Simulation summary

Th2KTe2Se (space group P-3m1); r²SCAN; incompressibility 44 GPa
Y6WBi2 (space group P-62m); r2SCAN+rVV10; incompressibility 61 GPa
Ga3CuMg2 (space group Pmm2); PET-OMat-S (machine-learned potential); lowest optical phonon frequency at Γ (imaginary shown as negative) 46.50 cm⁻¹
orthorhombic zinc silicon nitride, gap: G0W0, wavelength: 193, period: 100, width: 30, height: 150; r2SCAN with the gap of G0W0 from r2SCAN, with independent particles; optical constant n of the film at a wavelength of 193 nm 2.63; imaginary part of the film's refractive index at 193 nm 0.16
vanadium(IV) telluride (VTe2) (space group C2/m); r2SCAN+rVV10; elongation of the Wulff shape 1.05; Wulff shape flatness 2.39; Wulff area ratio A_{hkl}/A_total for the dominant form 51 %; weighted surface energy of the Wulff shape 0.37 J m⁻²; energy of formation for a particle 5 nanometres in size -0.359 eV/atom; Wulff shape sphericity Ψ 0.80
CrW4Ta (space group P4/mmm); r²SCAN; calculated Eg 0.00 eV
NaLi2O9 (space group Imm2); GGA-PBEsol; longitudinal sound velocity vl (polycrystalline) 5.116 km s⁻¹; polycrystalline transverse sound velocity 2.778 km s⁻¹; Debye temperature from elastic constants 421.2 K
beta-tellurium(IV) oxide (space group Pbca), (001) face, Te-terminated, with 2 O beneath, from the bulk band edges; r2SCAN+rVV10; surface EA 2.30 eV
SnAg5 (space group Cmmm), (100) face, 8.4 Å film; HSE06; calculated Eg 0.00 eV
NaCd2GaSe3S (space group Cm); GGA-PBEsol; lowest optical phonon frequency at Γ (imaginary shown as negative) 45.58 cm⁻¹
Ni3Mg2Si Laves phase, (10-11) face, terminated by half a plane of Ni, with Mg beneath; r²SCAN; E_surf 1.92 J m⁻²
ZrNiGe (space group Pnma), +2% uniaxial strain along [010]; BLYP; electronic density of states near the Fermi level (within about 0.4 eV) 0.527 states/eV per atom
C14H8N4S6 (space group P-1); r2SCAN+rVV10 shifted to the HSE06 gap; calculated onset–gap separation (E_onset − E_gap) 0.03 eV; direct absorption onset at α = 10 μm⁻¹ 3.32 eV; absorption coefficient at 589 nm from direct transitions 0.14 per μm; ideal solar cell efficiency η (thickness L = 0.5 μm, direct absorption) 23.0 %
oP10-chromium tetraboride; GGA-PBEsol; electronic density of states near the Fermi level (within about 0.4 eV) 0.117 states/eV per atom
Ta3LiO8 (space group C2/c), Ta antisite on the Li site (Ta_Li); DD-RSH-CAM; free-to-bound emission linewidth at 300 K (hole capture in charge state +3) 0.73 eV
HfNb2Se6 (space group C2/m); r2SCAN+rVV10; V/N 23.1 Å3/atom